formula & symmetry & functional & remark & E_form [eV atom⁻¹] & observed \\
\hline
CaNi2Cu & R3m & r2SCAN meta-GGA & - & -0.06 & - \\
Li2Cu2ThSe4 & C2/m & r2SCAN meta-GGA & - & -1.17 & - \\
AuTePSe & R3m & DFT (PBEsol) & - & 0.19 & - \\
AgBi3O2(PO4)2 & P1 & r2SCAN meta-GGA & - & -1.78 & - \\
α-Bi2O3 & - & revTPSS & - & -1.24 & formation enthalpy -574 kJ/mol (monoclinic, 298 K) \\
KCe2Se3 & P63/mmc & r²SCAN+rVV10 & - & -2.04 & - \\
LaCeIr2Ga6 & Amm2 & SCAN & doubtful: it includes the strain energy of another functional's geometry & -0.77 & - \\
TiSi4C5 & I-4 & HSE06 hybrid DFT & doubtful: it includes the strain energy of another functional's geometry & -0.22 & - \\
TlMgPuCl6 & P-31c & r²SCAN+rVV10 & - & -2.08 & - \\
ordered GeS0.2Te0.8 & R3m & PET-OMat-S (machine-learned potential) & - & -0.03 & - \\
AgHgZnInSeS3 & P2221 & r2SCAN meta-GGA & - & -0.56 & - \\
Ti4Sn2CP & P-3m1 & r2SCAN meta-GGA & - & -0.78 & - \\
NbAgCo4 & F-43m & MACE-MPA-0 (machine-learned potential) & - & 0.01 & - \\
K2Co(HPO3)2·2H2O & C2/m & r²SCAN+U & - & -1.67 & - \\
La(OH)2F & P21/m & r2SCAN meta-GGA & - & -2.63 & - \\
CaSc2O4 & Pnma & r2SCAN meta-GGA & - & -3.70 & - \\